First-principles data

Zr2TiPt4Si4 in Immm, #71 by MACE-MPA-0 (machine-learned potential) -> volume of the conventional unit cell 356.9 Å³, number of atoms in the cell 22
Zn4PbGeO8 in F-43m, #216 by PET-MAD-S 1.6 (machine-learned potential) -> volume of the conventional unit cell (56 atoms) 631.8 Å³
Li5Ag3Ti4O12 in C2/m, #12 by hybrid DFT (HSE06) -> volume of the conventional unit cell 502.6 Å³, number of atoms in the cell 48
La2MnPt6B in R-3m, #166 by DFT (r2SCAN) -> volume of the conventional unit cell (hexagonal axes, Z = 3) 559.5 Å³
α-Ta2C in P-3m1, #164 by DFT (r2SCAN) -> volume of the conventional unit cell 41.40 Å³, number of atoms in the cell 3, volume per atom 13.80 Å³
BiRuTaO7 in P21, #4 by r2SCAN+rVV10 -> volume of the conventional unit cell (40 atoms) 532.4 Å³, volume per atom 13.31 Å³
ordered Cd0.4Hg0.6Se0.2Te0.8 in Imm2, #44 by DFT (r2SCAN) -> volume of the conventional unit cell 684.4 Å³, number of atoms in the cell 20
MoInOCl4 in C2 by optPBE-vdW -> volume of the conventional unit cell (14 atoms) 349.2 Å³, volume per atom 24.94 Å³
Ru2O3 in C2/c, #15 by DFT (LDA) -> volume of the conventional unit cell (20 atoms) 201.2 Å³, volume per atom 10.06 Å³
Ba2ZnB2O6 in R-3m, #166 by DFT-PBEsol -> volume of the conventional unit cell (hexagonal axes, Z = 3) 407.1 Å³
ZrInSn in Cmcm by DFT (r2SCAN) -> volume of the conventional unit cell 272.5 Å³, number of atoms in the cell 12
BaMnRhAsP in C2221, #20 by DFT-PBEsol -> volume of the conventional unit cell 386.4 Å³, number of atoms in the cell 20
TaTiB4 in P6/mmm, #191 by DFT (r2SCAN) -> volume of the conventional unit cell (Z = 1) 52.79 Å³, volume per atom 8.799 Å³
Sr4Ru2CoNiSi4 in I-42m, #121 by DFT-PBEsol -> volume of the conventional unit cell (Z = 2) 548.6 Å³
Ba2NaReO6 in Fm-3m, #225 by DFT (r2SCAN) -> volume of the conventional unit cell (40 atoms) 571.1 Å³
MnFeNi in P3m1 by PET-OMat-S (machine-learned potential) -> volume of the conventional unit cell (3 atoms) 32.16 Å³, volume per atom 10.72 Å³
(H3PO)(PI3) in P1, #1 by r2SCAN+D4 -> volume of the conventional unit cell (9 atoms) 213.4 Å³, volume per atom 23.71 Å³
AuSn2Bi in P4/mmm, #123 by TM -> volume of the conventional unit cell (Z = 1) 98.01 Å³
La2ScGa2 in C2/m, #12 by DFT (r2SCAN) -> volume of the conventional unit cell 548.2 Å³, number of formula units Z 4, volume per atom 27.41 Å³
Pt4AgAuIn2 in P4/mmm, #123 by DFT-PBE -> volume of the conventional unit cell (8 atoms) 137.6 Å³, volume per atom 17.20 Å³
HfCu3S4 in P-43m by vdW-DF2 -> volume of the conventional unit cell (8 atoms) 195.0 Å³, volume per atom 24.37 Å³
Na3Sn in I4/mmm, #139 by PET-OMAD-S (machine-learned potential) -> volume of the conventional unit cell (Z = 2) 219.2 Å³
vacancy-ordered double perovskite Cs2TeI6 by DFT-PBEsol -> volume of the conventional unit cell 1563 Å³, number of formula units Z 4
Al2TeSe4 in I4/m by DFT (r2SCAN) -> volume of the conventional unit cell (Z = 2) 376.1 Å³